Simulation summary

r²SCAN run on Ti2AlN in P63/mmc finished: root-mean-square Fermi velocity = 4.14 10⁵ m/s, plasma frequency along a = 4.14 eV, plasma frequency along b = 4.14 eV, plasma frequency along c = 3.54 eV, ratio of the highest to the lowest plasma frequency = 1.17
r²SCAN run on Ti3NbC4 in No. 221 finished: root-mean-square Fermi velocity = 6.64 10⁵ m/s, plasma frequency along a = 5.03 eV, plasma frequency along b = 5.03 eV, plasma frequency along c = 5.03 eV